compound; method; remark; electronic permittivity of the film along the normal
TiO2(112) [I41/amd] on a Pt(100) substrate; r2SCAN+rVV10; this method missed its lab check; 6.00
P21/c La2Si2O7(001) on P42/mnm RuO2(101); r2SCAN+rVV10; this method missed its lab check; 3.27
cubic ZrO2(111) on a hexagonal Co(0001) substrate; r2SCAN+rVV10; this method missed its lab check; 5.34
YOF(0001) on a NiSi2(111) substrate; r2SCAN+rVV10; this method missed its lab check; 3.11